Calculated properties

At the r2SCAN meta-GGA level, orthorhombic Ti5H6 (titanium hydride) (Immm) shows a wavelength (dip in reflectance) of 480 nm and a reflectance (dip in reflectance) of 49 %.
At the r2SCAN+rVV10 with HSE06 band edges level, Fm-3m ThGe(100) on F-43m GaAs(110) (remark: this method failed a lab check: a barrier's change between two metals on one substrate) shows an electron barrier of 0.49 eV and a hole barrier of 0.82 eV.
At the HSE06 hybrid DFT level, triclinic In2 Se1 Te3 Zn1 (P1) shows a computed band gap of 1.65 eV.
At the r2SCAN meta-GGA level, tetragonal Sr2ScTaO6 (strontium scandium tantalum oxide) (P4/mmm) (under uniaxial strain of +0.5% in the [001] direction) shows a lattice constant a of 4.041 Å, a lattice constant c of 8.215 Å, a density of 6.152 g/cm³, a mean distance to the nearest neighbour of 2.137 Å, a shortest distance from Ta to its first shell of neighbours of 1.947 Å and a longest distance from Ta to its first shell of neighbours of 2.021 Å.
At the r2SCAN+rVV10 level, Ba4Ge2Te5Se3 (P1) shows a computed least direct gap of 1.03 eV and a computed band gap with spin-orbit coupling of 0.90 eV.
According to PBEsol+DMFT at 600 K with a fixed double counting, paramagnetic, trigonal Fe5 Ge1 Si4 (P-3m1) has a paramagnet's gap by DMFT of 0.0 eV, a mass enhancement by DMFT of 1.78, an electronic heat capacity coefficient γ by DMFT, per formula unit of 15.7 mJ/(mol K²), a largest instantaneous local moment along one axis by DMFT of 1.75 μB and a paramagnet's largest lasting local moment along one axis by DMFT of 0.61 μB.
At the HSE06+SOC level, an Al0.375Ga0.625As0.9375Sb0.0625/Hg0.1875Zn0.8125S0.5625Te0.4375 heterostructure on Ge(110) shows a hole barrier from the first layer into the second of 0.349 eV, a computed first layer's gap of 1.665 eV and a computed second layer's gap of 1.660 eV.
At the DFT (PBEsol) level, tetragonal HfVSb (hafnium vanadium antimonide) (I4/mmm) (-0.5% biaxial strain parallel to (110)) shows a density of states within about 0.2 eV of the Fermi level of 0.550 states/eV per atom, an energy relative to the unstrained cell of 1.028 meV/atom and a mean in-plane stress, positive in tension of -1.819 GPa.
At the r2SCAN+rVV10 level, tetragonal Y5SnBi4 intermetallic (I4/m) (remark: metallic, and in good metals electrons carry most of the heat) shows a bulk over shear modulus of 2.03, a longitudinal sound speed of 3.64 km/s, a transverse sound speed of 1.98 km/s, a mean sound speed of 2.21 km/s, a Debye temperature of 210 K and a minimum lattice thermal conductivity of 0.43 W/(m K).
According to r2SCAN+U+rVV10, monoclinic H2 O3 V1 (C2/c) (at T = 300 K) has a lattice thermal conductivity (a) of 16 W/(m K), a lattice thermal conductivity (b) of 19 W/(m K) and a lattice thermal conductivity (c) of 29 W/(m K).
According to r2SCAN shifted to the HSE06 gap, tetragonal K2AgAuH6 (potassium silver gold hydride) (I4/mmm) has a computed onset above band gap of 0.05 eV, an onset of direct absorption at 10 per μm of 2.44 eV, a direct absorption at 589 nm of 0.00 per μm and an efficiency of an ideal solar cell 0.5 μm thick by direct absorption of 15.7 %.
According to HSE06 hybrid DFT, a neutral Rh vacancy (V(Rh)) in orthorhombic RhCuZn6 intermetallic (Pmm2) (32 atoms per supercell, pure elements as reference) (remark: doubtful: it includes the strain energy of another functional's geometry) has a formation energy of 1.98 eV.
At the r2SCAN+rVV10 with HSE06 band edges level, I-42d CuAlSe2(110) on Pnma LaCrO3(100) shows a valence offset (film less substrate) of 1.68 eV and a conduction offset (film less substrate) of -0.416 eV.
At the HSE06+SOC level, p-type conduction in rock-salt RbF (Fm-3m) shows a Seebeck coefficient at 900 K (doping 1e+18 per cm³) of 988 μV/K, a Seebeck coefficient at 900 K (doping 1e+19 per cm³) of 789 μV/K, a Seebeck coefficient at 900 K (doping 1e+20 per cm³) of 591 μV/K and a Seebeck coefficient at 900 K (doping 1e+21 per cm³) of 392 μV/K.
At the r2SCAN meta-GGA level, monoclinic Ag3SnP7 (silver tin phosphide) (P21/m) shows a shear modulus of 37.7 GPa, a Young's modulus of 96.5 GPa, a Poisson ratio of 0.28, a density of 4.95 g/cm³, a hydrostatic bulk modulus of 72.5 GPa and a universal anisotropy index of 0.93.
At the r2SCAN+rVV10 level, tetragonal RaHfS3 (radium hafnium sulfide) (I4/mcm) shows a density of 6.66 g/cm³, an energy above competing phases of -14 meV/atom and a cohesive energy of 5.65 eV/atom.